Simulation summary

Within r²SCAN, LiAg2NpSe4 (P2/m) is found to have an energy above the ground-state hull of 89 meV atom⁻¹, a cohesive energy of 3.59 eV atom⁻¹, a D(EF) of 0.36 per eV per atom, an unenhanced Sommerfeld coefficient γ of 6.72 mJ/(mol K²), a mass density of 7.15 g/cm3 and a formation energy with SOC of -0.863 eV atom⁻¹.
intermetallic EuPd2 (Fd-3m, No. 227) was studied in r²SCAN, where its energy above the ground-state hull equals 0.0 meV atom⁻¹, its cohesive energy equals 4.21 eV atom⁻¹, its D(EF) equals 0.62 per eV per atom, its unenhanced Sommerfeld coefficient γ equals 4.38 mJ/(mol K²) and its mass density equals 10.36 g/cm3.
Within r²SCAN, YMgCu10 (Pmmm) is found to have an energy above the ground-state hull of 31 meV atom⁻¹, a cohesive energy of 3.83 eV atom⁻¹, a D(EF) of 0.38 per eV per atom, an unenhanced Sommerfeld coefficient γ of 10.8 mJ/(mol K²) and a mass density of 7.37 g/cm3.
Within r²SCAN, intermetallic VMoAu (C2/m, No. 12) is found to have an energy above the ground-state hull of 109 meV atom⁻¹, a cohesive energy of 4.61 eV atom⁻¹, a D(EF) of 0.53 per eV per atom, an unenhanced Sommerfeld coefficient γ of 3.72 mJ/(mol K²), a mass density of 12.07 g/cm3 and a formation energy with SOC of -0.051 eV atom⁻¹.
Within r²SCAN, Ag2Nb3TeSe6 (Amm2, No. 38) is found to have an energy above the ground-state hull of 33 meV atom⁻¹, a cohesive energy of 4.29 eV atom⁻¹, a D(EF) of 0.36 per eV per atom, an unenhanced Sommerfeld coefficient γ of 10.1 mJ/(mol K²), a mass density of 6.76 g/cm3 and a formation energy with SOC of -0.745 eV atom⁻¹.
intermetallic ScMn2Al10 (Cmcm, No. 63) was studied in r²SCAN, where its energy above the ground-state hull equals 34 meV atom⁻¹, its cohesive energy equals 3.83 eV atom⁻¹, its D(EF) equals 0.41 per eV per atom, its unenhanced Sommerfeld coefficient γ equals 12.6 mJ/(mol K²) and its mass density equals 3.46 g/cm3.
Y3ScMg6 (P21/m) was studied in r²SCAN, where its energy above the ground-state hull equals 24 meV atom⁻¹, its cohesive energy equals 2.74 eV atom⁻¹, its D(EF) equals 0.75 per eV per atom, its unenhanced Sommerfeld coefficient γ equals 17.6 mJ/(mol K²) and its mass density equals 2.95 g/cm3.
NiRuPt14 (Amm2) was studied in r²SCAN, where its energy above the ground-state hull equals 48 meV atom⁻¹, its cohesive energy equals 5.64 eV atom⁻¹, its D(EF) equals 1.33 per eV per atom, its unenhanced Sommerfeld coefficient γ equals 50.2 mJ/(mol K²), its mass density equals 19.91 g/cm3 and its formation energy with SOC equals 0.022 eV atom⁻¹.
ScZr (Cmcm) was studied in r²SCAN, where its energy above the ground-state hull equals 9 meV atom⁻¹, its cohesive energy equals 4.86 eV atom⁻¹, its D(EF) equals 0.91 per eV per atom, its unenhanced Sommerfeld coefficient γ equals 4.30 mJ/(mol K²) and its mass density equals 4.75 g/cm3.
Experimentally, Ti2InC (P63/mmc) has a density of 6.19 g/cm³ (X-ray diffraction). Ti2InC (R3m) was studied in r²SCAN, where its energy above the ground-state hull equals 28 meV atom⁻¹, its cohesive energy equals 5.61 eV atom⁻¹, its D(EF) equals 0.28 per eV per atom, its unenhanced Sommerfeld coefficient γ equals 2.68 mJ/(mol K²) and its mass density equals 6.15 g/cm3.
intermetallic Sr6Zn5Al (Cmmm, No. 65) was studied in r²SCAN, where its energy above the ground-state hull equals 54 meV atom⁻¹, its cohesive energy equals 1.97 eV atom⁻¹, its D(EF) equals 0.67 per eV per atom, its unenhanced Sommerfeld coefficient γ equals 19.1 mJ/(mol K²) and its mass density equals 4.10 g/cm3.
Within r²SCAN, intermetallic Cr2Rh6Ir (C2/m, No. 12) is found to have an energy above the ground-state hull of 46 meV atom⁻¹, a cohesive energy of 5.30 eV atom⁻¹, a D(EF) of 0.92 per eV per atom, an unenhanced Sommerfeld coefficient γ of 19.53 mJ/(mol K²), a mass density of 12.31 g/cm3 and a formation energy with SOC of -0.106 eV atom⁻¹.
Within r2SCAN+rVV10, Ba8RhAu2 (C2/m) is found to have an energy above the ground-state hull of 28 meV atom⁻¹, a cohesive energy of 3.18 eV atom⁻¹, a D(EF) of 0.86 per eV per atom, an unenhanced Sommerfeld coefficient γ of 22.3 mJ/(mol K²), a mass density of 4.79 g/cm3 and a formation energy with SOC of -0.340 eV atom⁻¹.
Within r²SCAN, Y6ScMg5 (Immm) is found to have an energy above the ground-state hull of 32 meV atom⁻¹, a cohesive energy of 3.17 eV atom⁻¹, a D(EF) of 1.11 per eV per atom, an unenhanced Sommerfeld coefficient γ of 31.4 mJ/(mol K²) and a mass density of 3.45 g/cm3.
intermetallic CaZnGa4 (Cmcm, No. 63) was studied in r²SCAN, where its energy above the ground-state hull equals 106 meV atom⁻¹, its cohesive energy equals 2.74 eV atom⁻¹, its D(EF) equals 0.30 per eV per atom, its unenhanced Sommerfeld coefficient γ equals 4.26 mJ/(mol K²) and its mass density equals 5.64 g/cm3.
intermetallic SrLa4Al5 (P4/mmm, No. 123) was studied in r²SCAN, where its energy above the ground-state hull equals 127 meV atom⁻¹, its cohesive energy equals 3.86 eV atom⁻¹, its D(EF) equals 0.47 per eV per atom, its unenhanced Sommerfeld coefficient γ equals 11.1 mJ/(mol K²) and its mass density equals 4.56 g/cm3.